Calculations on 10H-silicon carbide [#156] (-0.5% (10-10) biaxial strain) with DD-r2SCANH yield a calculated lowest direct bandgap of 4.475 eV. As measured, unstrained SiC (3C, F-43m) has a smallest direct gap of 6.0 eV (298 K).
Calculations on monoclinic Sr2ZnCdO2Se2 [#8] with HSE06 yield a calculated lowest direct bandgap of 2.760 eV and an orientationally averaged effective hole mass (harmonic average) of 0.468 m₀.